Calculated properties

[r2SCAN meta-GGA] YbAuSb (space group P63mc): crystallographic density Dx = 11.30 g/cc, atomization energy per atom = 3.57 eV/atom, total density of states (TDOS) at EF = 0.15 per eV per atom
[r2SCAN meta-GGA] Nb2V4ZnAl intermetallic (space group R-3m, no. 166): crystallographic density Dx = 6.51 g/cc, atomization energy per atom = 4.75 eV/atom, total density of states (TDOS) at EF = 1.19 per eV per atom
[r2SCAN meta-GGA] CoNiGa2 intermetallic (space group Fm-3m, no. 225): crystallographic density Dx = 8.94 g/cc, ΔE vs. competing phases = 33 meV/atom, atomization energy per atom = 4.05 eV/atom, total density of states (TDOS) at EF = 0.23 per eV per atom
[DFT (PBEsol)] Li2SrMg2Pt intermetallic (space group P-3m1, no. 164): crystallographic density Dx = 4.08 g/cc, total density of states (TDOS) at EF = 0.57 per eV per atom
[r²SCAN+rVV10] lead zirconium fluoride PbZrF6 (space group Cmme, no. 67): crystallographic density Dx = 6.19 g/cc, ΔE vs. competing phases = -5 meV/atom, atomization energy per atom = 5.36 eV/atom [experimental value: density = 5.9 g/cm³]
[DFT (PBEsol)] rubidium thallium oxide RbTlO2 (space group R-3m, no. 166): crystallographic density Dx = 8.047 g/cc, average distance from each atom to its closest neighbor = 2.454 angstrom, unit-cell parameter a = 3.481 angstrom, c-axis lattice parameter = 18.99 angstrom, ⟨dNN⟩ (Rb site, 6-fold coordination) = 2.824 angstrom [experimental value: a = 3.458, c = 19.14 Å (CsCl2I type)]
[r²SCAN+rVV10] cesium cadmium phosphide CsCdP (space group P2_13, no. 198): crystallographic density Dx = 4.97 g/cc, ΔE vs. competing phases = 71 meV/atom, atomization energy per atom = 2.31 eV/atom
[DFT (PBE)] 9R-CSi: crystallographic density Dx = 3.17 g/cc, ΔE vs. competing phases = 1 meV/atom, atomization energy per atom = 6.41 eV/atom [experimental value: CSi (2H wurtzite, P63mc): density = 3.2 g/cm³ (single crystal, X-ray density, X-ray diffraction); CSi (phase not stated): cohesive energy = 283 kcal/mol (heat of vaporization)]
[r2SCAN meta-GGA] manganese niobium oxide Mn3Nb6O11 (space group P-3m1, no. 164): crystallographic density Dx = 6.13 g/cc, ΔE vs. competing phases = -40 meV/atom, atomization energy per atom = 6.35 eV/atom
[PBE+D3] SbF3 (space group Ama2): crystallographic density Dx = 4.47 g/cc [experimental value: density = 4.4 g/cm³ (298 K)]
[r2SCAN meta-GGA] ReC2 (space group P63/mmc): crystallographic density Dx = 12.03 g/cc, average distance from each atom to its closest neighbor = 2.104 angstrom, unit-cell parameter a = 3.167 angstrom, c-axis lattice parameter = 6.683 angstrom, ⟨dNN⟩ (C site, 3-fold coordination) = 2.106 angstrom
[r2SCAN meta-GGA] B2Li2S5 (space group Fmm2, no. 42): crystallographic density Dx = 1.78 g/cc, ΔE vs. competing phases = 13 meV/atom, atomization energy per atom = 4.19 eV/atom